Computed values

* tetragonal TaAuAl [P4/nmm, No. 129]: r2SCAN reflectivity at 450 nm 48 %, reflectivity at 550 nm 57 %, reflectivity at 633 nm 56 %, reflectivity at 650 nm 56 %
* MgPbP2 [I-42d], +1.6% uniaxial strain along [001]: r2SCANh onset of the high-absorption region (α ≥ 10/μm) 1.929 eV, optical reflectivity at a wavelength of 589 nm 41.28 %, index of refraction at 589 nm 4.329, extinction coefficient κ (λ = 589 nm) 1.044, index of refraction at 193 nm 1.674, extinction coefficient κ (λ = 193 nm) 2.382
* monoclinic CaLaCrTaO6 [Pc, No. 7]: r2SCAN+U and HSE06 highest LO frequency of the IR-active modes 762 cm⁻¹
* GaAl3O6 [P-1], Mg on Ga's site, in the growth that favours it most: r2SCAN with HSE06 band edges (remark: further charges may be stable) formation energy (charge 0, Fermi level at VBM) 2.07 eV, formation energy (charge -1, Fermi level at VBM) 3.76 eV
* tetradymite-type Bi2Te2Se [R-3m], electrons: HSE06 with spin–orbit coupling peak τ-scaled power factor σS²/τ at 300 K 3.7 ×10¹⁰ W/(m K² s), peak τ-scaled power factor σS²/τ at 600 K 9.6 ×10¹⁰ W/(m K² s), peak τ-scaled power factor σS²/τ at 900 K 20 ×10¹⁰ W/(m K² s)
* CsDy2Cu3S5 [Cmcm]: r2SCAN electron effective mass along the a axis 0.31 m_0, m_e* along c 2.1 m_0, electron effective mass along the b axis 2.8 m_0
* cubic YScRuIr [F-43m, No. 216]: r2SCAN average QTAIM atomic volume of Y 13.2 Å3, average QTAIM atomic volume of Sc 10.3 Å3, average QTAIM atomic volume of Ru 22.5 Å3, average QTAIM atomic volume of Ir 26.1 Å3
* triclinic ZnGa7Al4 [P-1, No. 2]: r2SCAN interband ε_2 at 3 eV 4.4, interband ε_2 at 5 eV 0.88
* TaV(PO4)3 [R3c]: r2SCAN+U shifted to the HSE06 gap calculated absorption onset energy minus bandgap 0.22 eV, direct absorption onset at α = 10 μm⁻¹ 4.14 eV, direct absorption coefficient at 589 nm 0.00 per μm, theoretical maximum power conversion efficiency of a 0.5 μm thick solar cell from direct absorption 3.1 %
* trigonal Ba3OS2 [P-3m1, No. 164], (10-11) facet, top layer a half-occupied layer of Ba, then S, Ba and O: r2SCAN+rVV10 γ_surf 0.66 J/m^2
* melt-quenched amorphous Al0.58La0.42O0.644N0.571: r2SCAN (remark: a learned potential made the glass) ε_s 18.3
* hexagonal BaLaS2 [P63/mmc, No. 194]: r2SCAN+rVV10 average net Bader charge per Ba atom 1.28 e, average net Bader charge per La atom 1.72 e, average net Bader charge per S atom -1.50 e
* tetragonal Ni2CuGa [P4/mmm, No. 123]: WC (remark: doubtful) avg. Fermi velocity v_F 4.012 10⁵ m/s
* monoclinic TlCuBr5 [C2/c, No. 15]: r2SCAN+U+rVV10 convex hull distance ΔE_hull 97 meV/atom, density 4.93 g/cm^3, formation energy with SOC -0.417 eV per atom
* tetragonal SrMgSF2 [P4mm, No. 99]: r2SCAN m_h (∥ ab) 0.84 m_0
* Sr2TiBiSe6 [R-3]: MACE-MPA-0 (machine-learned potential) elastic tensor component C11 67.03 GPa, elastic tensor component C12 50.23 GPa, elastic tensor component C13 31.74 GPa, elastic tensor component C33 22.95 GPa, elastic tensor component C44 3.25 GPa